At the r²SCAN+DMFT at 600 K level, Nb4VO12 (No. 1) shows a proportion of states on the magnetic ions at the poorer edge of the DMFT band gap, defined as 0 if the gap is absent or set by a broad band of 72 %.
At the r²SCAN+DMFT at 600 K with a fixed double counting level, Fe12Pd4N3 (Im-3m) (double counting: fixed, kelvin: 600) shows a proportion of states on the magnetic ions at the poorer edge of the DMFT band gap, defined as 0 if the gap is absent or set by a broad band of 0.00 %.
At the PBEsol+DMFT at 600 K with a fixed double counting level, Y3Ni6Ga2 (No. 229) shows a proportion of states on the magnetic ions at the poorer edge of the DMFT band gap, defined as 0 if the gap is absent or set by a broad band of 0.00 %.
According to r²SCAN+DMFT at 600 K with J = 0.32 eV, BaLaV2O6 (No. 123) (j: 0.32, double counting: following, bands: r2scan, kelvin: 600) has a proportion of states on the magnetic ions at the poorer edge of the DMFT band gap, defined as 0 if the gap is absent or set by a broad band of 0.00 %.
At the r²SCAN+DMFT at 600 K with a fixed double counting level, MnZn2Ga (No. 123) shows a proportion of states on the magnetic ions at the poorer edge of the DMFT band gap, defined as 0 if the gap is absent or set by a broad band of 0.00 %.
According to r²SCAN+DMFT at 600 K with a fixed double counting, MnFe7 (Fm-3m) has a proportion of states on the magnetic ions at the poorer edge of the DMFT band gap, defined as 0 if the gap is absent or set by a broad band of 0.00 %.
At the PBEsol+DMFT at 600 K with a fixed double counting level, ScMn2Ga5 (P4/mmm) (double counting: fixed, bands: pbesol, kelvin: 600) shows a proportion of states on the magnetic ions at the poorer edge of the DMFT band gap, defined as 0 if the gap is absent or set by a broad band of 0.00 % and a site-averaged persistent magnetic moment μ_Mn in DMFT of 2.95 μB.
According to r²SCAN+DMFT at 600 K with a fixed double counting, MnIr5 (No. 12) (double counting: fixed, bands: r2scan, kelvin: 600) has a proportion of states on the magnetic ions at the poorer edge of the DMFT band gap, defined as 0 if the gap is absent or set by a broad band of 0.00 %.
At the PBEsol+DMFT at 600 K with a fixed double counting level, NbFeGe (Pnma) (double counting: fixed, bands: pbesol, kelvin: 600) shows a proportion of states on the magnetic ions at the poorer edge of the DMFT band gap, defined as 0 if the gap is absent or set by a broad band of 0.00 %.
At the PBEsol+DMFT at 600 K with a fixed double counting level, LaNi2P2 (No. 139) (double counting: fixed, kelvin: 600) shows a proportion of states on the magnetic ions at the poorer edge of the DMFT band gap, defined as 0 if the gap is absent or set by a broad band of 0.00 %.
At the PBEsol+DMFT at 600 K with a fixed double counting level, Ba2NiCoN2 (No. 12) (double counting: fixed, bands: pbesol, kelvin: 600) shows a proportion of states on the magnetic ions at the poorer edge of the DMFT band gap, defined as 0 if the gap is absent or set by a broad band of 0.00 %.
At the PBEsol+DMFT at 600 K level, antiperovskite Cr3GaN (double counting: following, bands: pbesol, kelvin: 600) shows a proportion of states on the magnetic ions at the poorer edge of the DMFT band gap, defined as 0 if the gap is absent or set by a broad band of 0.00 %.
At the PBEsol+DMFT at 600 K with a fixed double counting level, Nb2Fe (No. 164) (double counting: fixed, bands: pbesol, kelvin: 600) shows a proportion of states on the magnetic ions at the poorer edge of the DMFT band gap, defined as 0 if the gap is absent or set by a broad band of 0.00 %.
According to PBEsol+DMFT at 600 K with a fixed double counting, Fe3Co4In (No. 229) (double counting: fixed, bands: pbesol, kelvin: 600) has a proportion of states on the magnetic ions at the poorer edge of the DMFT band gap, defined as 0 if the gap is absent or set by a broad band of 0.00 % and a site-averaged persistent magnetic moment μ_Fe in DMFT of 2.50 μB.
At the PBEsol+DMFT at 600 K level, Ba7Ru3Nb4O21 (No. 146) (double counting: following, bands: pbesol, kelvin: 600) shows a proportion of states on the magnetic ions at the poorer edge of the DMFT band gap, defined as 0 if the gap is absent or set by a broad band of 0.00 %.
At the PBEsol+DMFT at 600 K level, Cu3O4 (Fm-3m) (double counting: following, bands: pbesol, kelvin: 600) shows a proportion of states on the magnetic ions at the poorer edge of the DMFT band gap, defined as 0 if the gap is absent or set by a broad band of 0.00 %.
At the r²SCAN+DMFT at 600 K with a fixed double counting level, Ti2AsTe2 (R-3m) shows a proportion of states on the magnetic ions at the poorer edge of the DMFT band gap, defined as 0 if the gap is absent or set by a broad band of 0.00 %.
At the PBEsol+DMFT at 600 K with U = 7 eV level, Ba3CrN3 (No. 176) (u: 7.0, double counting: following, bands: pbesol, kelvin: 600) shows a proportion of states on the magnetic ions at the poorer edge of the DMFT band gap, defined as 0 if the gap is absent or set by a broad band of 0.00 %.
At the r²SCAN+DMFT at 600 K with a fixed double counting level, Ni2Pd5Sb (No. 139) (double counting: fixed, bands: r2scan, kelvin: 600) shows a proportion of states on the magnetic ions at the poorer edge of the DMFT band gap, defined as 0 if the gap is absent or set by a broad band of 0.00 %.
According to PBEsol+DMFT at 600 K with a fixed double counting, Y5FeRh4H30 (No. 166) (double counting: fixed, bands: pbesol, kelvin: 600) has a proportion of states on the magnetic ions at the poorer edge of the DMFT band gap, defined as 0 if the gap is absent or set by a broad band of 0.00 %.
At the PBEsol+DMFT at 600 K with a fixed double counting level, FePdAl2 (Fm-3m) (double counting: fixed, bands: pbesol, kelvin: 600) shows a proportion of states on the magnetic ions at the poorer edge of the DMFT band gap, defined as 0 if the gap is absent or set by a broad band of 0.00 %.
According to r²SCAN+DMFT at 600 K with a fixed double counting, ZrMn6Ga2Sn4 (P6/mmm) has a proportion of states on the magnetic ions at the poorer edge of the DMFT band gap, defined as 0 if the gap is absent or set by a broad band of 0.00 %.
According to PBEsol+DMFT at 600 K, LiTi2VN4 (No. 119) (double counting: following, bands: pbesol, kelvin: 600) has a proportion of states on the magnetic ions at the poorer edge of the DMFT band gap, defined as 0 if the gap is absent or set by a broad band of 0.00 %.
At the PBEsol+DMFT at 600 K with a fixed double counting level, Mg4MnB10 (P6/mmm) shows a proportion of states on the magnetic ions at the poorer edge of the DMFT band gap, defined as 0 if the gap is absent or set by a broad band of 0.00 % and a site-averaged persistent magnetic moment μ_Mn in DMFT of 2.56 μB.